Formula  Space group  Case  Theory  Remark  Result
h-BN  P63/mmc  +1% uniaxial strain along [11-20], other dimensions held  r²SCAN+rVV10  -  E_strained − E_unstrained 2.397 meV atom⁻¹; longitudinal stress in uniaxial tension (+) or compression (−) 9.103 GPa
C4H5BrClN3  P-1, #2  +4.5% biaxial strain parallel to (001), zero out-of-plane strain  rVV10  -  E_strained − E_unstrained 4.663 meV atom⁻¹; direction-averaged in-plane stress σip (positive for tension) 1.160 GPa
GaAl2BP4  P3m1, #156  +1.5% biaxial strain parallel to (0001), zero out-of-plane strain  PBEsol  -  E_strained − E_unstrained 5.259 meV atom⁻¹; direction-averaged in-plane stress σip (positive for tension) 3.121 GPa
YFe2GeSi  I4mm, #107  under biaxial strain of +0.75% in the (001) plane  HSE06  doubtful  E_strained − E_unstrained 1.478 meV atom⁻¹; direction-averaged in-plane stress σip (positive for tension) 1.598 GPa
tetragonal silicon(IV) sulfide  -  strained +3.38% in shear between [110] and [001]  PET-OMAD-S (machine-learned potential)  -  E_strained − E_unstrained 2.408 meV atom⁻¹; σ_shear 1.044 GPa
Cs2PbTe2  Ibam, #72  under biaxial strain of -1.2% in the (001) plane  r2SCAN  -  E_strained − E_unstrained 1.410 meV atom⁻¹; direction-averaged in-plane stress σip (positive for tension) -0.347 GPa
InAl2N3  P3m1, #156  +2.25% biaxial strain parallel to (10-10), zero out-of-plane strain  PET-OMat-S (machine-learned potential)  -  E_strained − E_unstrained 14.52 meV atom⁻¹; direction-averaged in-plane stress σip (positive for tension) 8.028 GPa
Co7Ag  P-6m2  +2.4% uniaxial strain along [11-20], other dimensions held  EAM (force field)  -  E_strained − E_unstrained 4.559 meV atom⁻¹; longitudinal stress in uniaxial tension (+) or compression (−) 4.934 GPa
Ba2MgF6  I4/mmm, #139  under biaxial strain of +0.75% in the (001) plane  r2SCAN  -  E_strained − E_unstrained 0.617 meV atom⁻¹; direction-averaged in-plane stress σip (positive for tension) 0.878 GPa
InGa4P5  R3m  -2% uniaxial strain along [0001]  MACE-MPA-0 (machine-learned potential)  -  E_strained − E_unstrained 3.383 meV atom⁻¹; longitudinal stress in uniaxial tension (+) or compression (−) -2.445 GPa
In2GaP3  I-4m2, #119  -2.25% biaxial strain parallel to (001), zero out-of-plane strain  PBEsol  -  E_strained − E_unstrained 12.71 meV atom⁻¹; direction-averaged in-plane stress σip (positive for tension) -3.955 GPa
ordered K0.5Na0.5BaBr3  R3, #146  under biaxial strain of +1.5% in the (0001) plane  optPBE-vdW  -  E_strained − E_unstrained 1.097 meV atom⁻¹; direction-averaged in-plane stress σip (positive for tension) 0.306 GPa
NaBaTiBiO6  F-43m, #216  under biaxial strain of -1% in the (001) plane  SevenNet-0+D3(BJ) (machine-learned potential)  -  E_strained − E_unstrained 2.598 meV atom⁻¹; direction-averaged in-plane stress σip (positive for tension) -3.121 GPa
InAl2NAs2  P3m1, #156  under biaxial strain of +1.5% in the (0001) plane  PET-OMAD-S (machine-learned potential)  -  E_strained − E_unstrained 4.553 meV atom⁻¹; direction-averaged in-plane stress σip (positive for tension) 2.379 GPa
CrCu2ZnN  P4/mmm  -3% biaxial strain in the (001) plane  MACE-MPA-0 (machine-learned potential)  -  E_strained − E_unstrained 13.93 meV atom⁻¹; direction-averaged in-plane stress σip (positive for tension) -6.904 GPa
FeRh4AuGa2  P4/mmm, #123  under biaxial strain of +1.5% in the (001) plane  PET-OMat-S (machine-learned potential)  doubtful: it relaxed to a cell whose proportions differ from the given one's by over 8%  E_strained − E_unstrained 1.986 meV atom⁻¹; direction-averaged in-plane stress σip (positive for tension) 1.505 GPa
aluminum orthoniobate (AlNbO4)  Cmmm, #65  +3% strain along [100], no Poisson relaxation  SCAN  -  E_strained − E_unstrained 16.16 meV atom⁻¹; longitudinal stress in uniaxial tension (+) or compression (−) 17.08 GPa
A-type lanthanum(III) oxide  -  +1.5% strain along [1-100], no Poisson relaxation  r²SCAN+SOC  -  E_strained − E_unstrained 2.389 meV atom⁻¹; longitudinal stress in uniaxial tension (+) or compression (−) 3.057 GPa
InScZnO4  R3m, #160  under biaxial strain of +2% in the (0001) plane  PBEsol  -  E_strained − E_unstrained 8.820 meV atom⁻¹; direction-averaged in-plane stress σip (positive for tension) 5.815 GPa
ZrSSe  P3m1, #156  under biaxial strain of +2% in the (0001) plane  LDA  -  E_strained − E_unstrained 7.475 meV atom⁻¹; direction-averaged in-plane stress σip (positive for tension) 2.855 GPa
ZnSnCl6  R-3, #148  under biaxial strain of -1.5% in the (0001) plane  r2SCAN  -  E_strained − E_unstrained 2.335 meV atom⁻¹; direction-averaged in-plane stress σip (positive for tension) -0.904 GPa
weberite-type Na2NiCrF7  -  under biaxial strain of -0.5% in the (001) plane  SevenNet-l3i5+D3(BJ) (machine-learned potential)  -  E_strained − E_unstrained 0.278 meV atom⁻¹; direction-averaged in-plane stress σip (positive for tension) -0.708 GPa
MgInAlTe4  I-4, #82  -1% [100] uniaxial strain  PBEsol  -  E_strained − E_unstrained 0.241 meV atom⁻¹; longitudinal stress in uniaxial tension (+) or compression (−) -0.232 GPa
Cs2K3NaH4F2  C2  +1.5% biaxial strain in the (001) plane, other dimensions held  r²SCAN+SOC  -  E_strained − E_unstrained 1.317 meV atom⁻¹; direction-averaged in-plane stress σip (positive for tension) 0.583 GPa